- CsGdS2 in P63/mmc: r2SCAN+rVV10 magnetic moment 0.00 μB per formula unit
- NiPt3O6 in Cmmm: r2SCAN+U magnetic moment 0.00 μB/formula unit
- Fe2Al in I4/mcm: hybrid DFT (HSE06) (remark: another spin order may be lower) magnetic moment 5.31 μB per formula unit
- TlI3 in Cmcm: r2SCAN+rVV10 magnetic moment 0.00 μB per formula unit
- Co8O2(TeO6)(AsO4)2 in Cmce: r2SCAN+U net magnetic moment 0.00 μB/formula unit
- MoO2(SeO3) in P21/m: r2SCAN+rVV10 total spin moment 0.00 μB/formula unit
- Co3MnS4 in P-43m: DFT (r2SCAN) net moment per formula unit 4.0 μB
- BeGaPSe in Pmn21: hybrid DFT (HSE06) magnetic moment 0.00 μB/formula unit
- WB2 in R-3m: DFT (PBEsol) net moment 0.00 μB/formula unit
- Li3VO4 in P2/c: DFT (PBE) M_tot 0.00 μB per formula unit
- CeNiRhAs2 in P4/nmm: DFT (r2SCAN) magnetic moment 0.26 μB/formula unit
- Hg5Cd5Te2S8 in I-4: r2SCAN+rVV10 magnetic moment 0.00 μB/formula unit
- Zr5Pb3Ge in P63/mcm: DFT (r2SCAN) net magnetic moment 0.00 μB/formula unit
- MnBe3 in P4/mmm: DFT (r2SCAN) net magnetic moment 0.00 μB/formula unit
- CdZn15O16 in Cm: r2SCANh magnetic moment 0.00 μB per formula unit
- WReS3Te in P3m1: DFT (LDA) magnetic moment per formula unit 0.00 μB
- orthorhombic InS in Pnnm: r2SCAN+rVV10 magnetic moment per formula unit 0.00 μB
- SbAsO3 in P21/c: r2SCAN+D4 total magnetic moment 0.00 μB/formula unit
- Li5CrF8 in Cmmm: r2SCAN+U net moment per formula unit 3.00 μB
- BaMoPO6 in P312: LAK (remark: another spin order may be lower) net magnetic moment 1.00 μB/formula unit
- KGa2TiSbO8 in P42/m: DFT (r2SCAN) magnetic moment per formula unit 0.00 μB
- LaCo4Zn in P-6m2: DFT (r2SCAN) magnetic moment per formula unit 5.42 μB
- Ba(BF4)F in P21: DFT (r2SCAN) net magnetic moment 0.00 μB per formula unit
- NaCa5MgNi3O12 in C2: DFT (r2SCAN) total spin moment 0.00 μB/formula unit
- FeNi in Pm-3m: DFT (PBE) total magnetic moment 3.54 μB per formula unit
- GdCu in Pm-3m: DFT (r2SCAN) (remark: other calculations of this phase find no net moment) magnetic moment 7.26 μB/formula unit
- SrPdN in P42/mmc: r2SCAN+rVV10 magnetic moment 0.00 μB/formula unit
- Cd2PbAs4 in Pnma: DFT (r2SCAN) net moment 0.00 μB/formula unit
- CsZn4Fe5S12 in P1: DFT (r2SCAN) total spin moment 0.00 μB per formula unit
- CsCu4Sb2 in P63/mmc: r2SCAN+rVV10 net moment 0.00 μB/formula unit
- In5Sn3Ta4S8 in P3m1: r2SCAN+rVV10 net moment 0.00 μB/formula unit
- MgTi2O4 in Fd-3m: DFT (PBEsol) (remark: doubtful) net moment per formula unit 0.29 μB